DFT results

Hf2VS2Se4 (P-3m1) (+1.6% uniaxial strain along [0001], other dimensions held) was studied in HSE06+D3(BJ) (remark: doubtful), where its computed energy gap equals 0.50 eV. Within r2SCAN+rVV10, SrNaP (#189) is found to have a VB1–VB2 splitting of 0.14 eV. Ni3Se2(10-11) [R32] on top of Tl(0001) [P6_3/mmc] was studied in r2SCAN+rVV10, where its interface separation energy equals 1.03 J m-2, its minimum interfacial distance equals 2.73 Å and its work function of Ni3Se2 minus that of Tl equals 0.948 eV. Within r2SCAN+rVV10, BaAgAsTe3 (P21/m) is found to have a zz component of the As electric-field-gradient tensor in its principal axis system of -6.25 ×10²¹ V/m², an EFG asymmetry parameter η at the As site of 0.67, an absolute value of eQV_zz/h at the arsenic nucleus of 47.0 MHz and a highest nuclear quadrupole resonance frequency of arsenic of 25.2 MHz.